First-principles data

Fr6H5I [C2/m] | r2SCAN+rVV10 | unit cell volume (Z = 2): 913.4 Å³
Ca3PdGa3Ge2 [P-62m] | r2SCAN+SOC | unit cell volume (Z = 1): 182.4 Å³
Ba3Ca5Cd2 [P1] | HISS | unit cell volume (10 atoms): 447.9 Å³ | volume per atom: 44.79 Å³
AgCuHgGeSe4 [Ama2] | PBEsol | unit cell volume: 781.7 Å³ | number of atoms in the cell: 32
LiTa4C14S8 [P3] | r2SCAN+rVV10 | unit cell volume (27 atoms): 372.9 Å³ | volume per atom: 13.81 Å³
orthorhombic perovskite samarium scandate | HSEsol | unit cell volume (20 atoms): 246.8 Å³
InNbO4 [Cmmm] | SevenNet-0 (machine-learned potential) | unit cell volume (12 atoms): 154.8 Å³
BaSrCl4 [R-3m] | r2SCAN+rVV10 | unit cell volume (hexagonal axes): 542.2 Å³ | number of formula units Z: 3 | volume per atom: 30.12 Å³
Hg2Cd2Te3Se [Pmm2] | r2SCAN+rVV10 | unit cell volume: 264.6 Å³ | number of atoms in the cell: 8 | volume per atom: 33.08 Å³
chalcopyrite CuGaTe2 [I-42d] | r2SCAN | unit cell volume: 437.2 Å³ | number of formula units Z: 4
P (phosphorus) [Pa-3] | rev-vdW-DF2 | unit cell volume (8 atoms): 261.5 Å³ | volume per atom: 32.69 Å³
cubic lithium sulfide | PBE | unit cell volume (12 atoms): 186.4 Å³ | volume per atom: 15.53 Å³